{"compound": "ordered Ge0.8Sn0.2S0.2Te0.8", "space_group": "#166", "system": "2 GPa", "method": "PET-OMAD-S (machine-learned potential)", "mean atomic volume [Å³/atom]": 24.3}
{"compound": "PdCeSb", "space_group": "#194", "method": "HISS", "mean atomic volume [Å³/atom]": 24.8}
{"compound": "PtPd3Ta4", "space_group": "#42", "method": "EAM (force field)", "remark": "doubtful: it relaxed to a cell whose proportions differ from the given one's by over 8%", "mean atomic volume [Å³/atom]": 16.8}
{"compound": "CuSbF5", "space_group": "#15", "method": "r²SCAN+U+rVV10", "mean atomic volume [Å³/atom]": 14.1}
{"compound": "ZnCa12Sr3", "space_group": "#123", "method": "DFT (r2SCAN)", "mean atomic volume [Å³/atom]": 42.6}
{"compound": "SbTe", "space_group": "I4/mmm", "method": "rVV10", "mean atomic volume [Å³/atom]": 33.4}
{"compound": "In7Te8Cl5", "space_group": "P321", "method": "r²SCAN+rVV10", "mean atomic volume [Å³/atom]": 39.0}
{"compound": "LuFCl2", "space_group": "#15", "system": "8 GPa", "method": "DFT (r2SCAN)", "mean atomic volume [Å³/atom]": 17.7}